r2SCAN+rVV10 predicts that amorphous silicon aluminum oxide (Si0.64Al0.36O1.82) (remark: a learned potential made the glass; this method failed its lab check; its conductivities tend to be low) has an Allen-Feldman thermal conductivity at 100 K of 0.438 W/mK, an Allen-Feldman thermal conductivity at 150 K of 0.622 W/mK, an Allen-Feldman thermal conductivity at 200 K of 0.753 W/mK, an Allen-Feldman thermal conductivity at 250 K of 0.848 W/mK, an Allen-Feldman thermal conductivity at 400 K of 1.02 W/mK and an Allen-Feldman thermal conductivity at 500 K of 1.08 W/mK.
r2SCAN+rVV10 gives a-Se-Ge-Te (23 at.% Ge and 9 at.% Te, balance Se) (remark: a learned potential made the glass; this method failed its lab check; its conductivities tend to be low) an Allen-Feldman thermal conductivity at 100 K of 0.118 W/mK, an Allen-Feldman thermal conductivity at 150 K of 0.125 W/mK, an Allen-Feldman thermal conductivity at 200 K of 0.128 W/mK, an Allen-Feldman thermal conductivity at 250 K of 0.130 W/mK, an Allen-Feldman thermal conductivity at 400 K of 0.132 W/mK and an Allen-Feldman thermal conductivity at 500 K of 0.132 W/mK.
r2SCAN+rVV10 gives amorphous zinc tin indium gallium oxide (Zn0.33Sn0.26In0.21Ga0.2O1.465) (remark: a learned potential made the glass; this method failed its lab check; its conductivities tend to be low) an Allen-Feldman thermal conductivity at 100 K of 0.448 W/mK, an Allen-Feldman thermal conductivity at 150 K of 0.592 W/mK, an Allen-Feldman thermal conductivity at 200 K of 0.691 W/mK, an Allen-Feldman thermal conductivity at 250 K of 0.758 W/mK, an Allen-Feldman thermal conductivity at 400 K of 0.863 W/mK and an Allen-Feldman thermal conductivity at 500 K of 0.894 W/mK.
r2SCAN+rVV10 predicts that amorphous Al68Si32 oxide (remark: a learned potential made the glass; this method failed its lab check; its conductivities tend to be low) has an Allen-Feldman thermal conductivity at 100 K of 0.495 W/mK, an Allen-Feldman thermal conductivity at 150 K of 0.753 W/mK, an Allen-Feldman thermal conductivity at 200 K of 0.948 W/mK, an Allen-Feldman thermal conductivity at 250 K of 1.09 W/mK, an Allen-Feldman thermal conductivity at 400 K of 1.34 W/mK and an Allen-Feldman thermal conductivity at 500 K of 1.42 W/mK.
r2SCAN+rVV10 predicts that a-Te-Si-As-S (14 at.% Si, 9 at.% As and 6 at.% S, balance Te) (remark: a learned potential made the glass; this method failed its lab check; its conductivities tend to be low) has an Allen-Feldman thermal conductivity at 600 K of 0.117 W/mK.
r2SCAN+rVV10 predicts that amorphous calcium aluminum silicon oxide (Ca0.4Al0.38Si0.22O1.41) (remark: a learned potential made the glass; this method failed its lab check; its conductivities tend to be low) has an Allen-Feldman thermal conductivity at 100 K of 0.494 W/mK, an Allen-Feldman thermal conductivity at 150 K of 0.685 W/mK, an Allen-Feldman thermal conductivity at 200 K of 0.809 W/mK, an Allen-Feldman thermal conductivity at 250 K of 0.893 W/mK, an Allen-Feldman thermal conductivity at 400 K of 1.03 W/mK and an Allen-Feldman thermal conductivity at 500 K of 1.07 W/mK.
r2SCAN+rVV10 predicts that a-Se-Sb-Ge (11 at.% Sb and 10 at.% Ge, balance Se) (remark: a learned potential made the glass; this method failed its lab check; its conductivities tend to be low) has an Allen-Feldman thermal conductivity at 600 K of 0.134 W/mK.
r2SCAN+rVV10 predicts that amorphous Hf76Si17Al7 oxide (remark: a learned potential made the glass; this method failed its lab check; its conductivities tend to be low) has an Allen-Feldman thermal conductivity at 100 K of 0.370 W/mK, an Allen-Feldman thermal conductivity at 150 K of 0.508 W/mK, an Allen-Feldman thermal conductivity at 200 K of 0.613 W/mK, an Allen-Feldman thermal conductivity at 250 K of 0.692 W/mK, an Allen-Feldman thermal conductivity at 400 K of 0.823 W/mK and an Allen-Feldman thermal conductivity at 500 K of 0.866 W/mK.
r2SCAN+rVV10 predicts that amorphous Ti89Nb11 oxide (remark: a learned potential made the glass; this method failed its lab check; its conductivities tend to be low) has an Allen-Feldman thermal conductivity at 600 K of 1.35 W/mK.
r2SCAN+rVV10 gives a-Al20.1Hf17.1O59.7N3.1 (remark: a learned potential made the glass; this method failed its lab check; its conductivities tend to be low) an Allen-Feldman thermal conductivity at 600 K of 1.10 W/mK.
r2SCAN+rVV10 gives a-Sb-Se-Ga (38 at.% Se and 5 at.% Ga, balance Sb) (remark: a learned potential made the glass; this method failed its lab check; its conductivities tend to be low) an Allen-Feldman thermal conductivity at 100 K of 0.146 W/mK, an Allen-Feldman thermal conductivity at 150 K of 0.153 W/mK, an Allen-Feldman thermal conductivity at 200 K of 0.156 W/mK, an Allen-Feldman thermal conductivity at 250 K of 0.157 W/mK, an Allen-Feldman thermal conductivity at 400 K of 0.159 W/mK and an Allen-Feldman thermal conductivity at 500 K of 0.159 W/mK.
r2SCAN+rVV10 gives amorphous hafnium barium oxide (Hf0.7Ba0.3O1.7) (remark: a learned potential made the glass; this method failed its lab check; its conductivities tend to be low) an Allen-Feldman thermal conductivity at 600 K of 0.707 W/mK.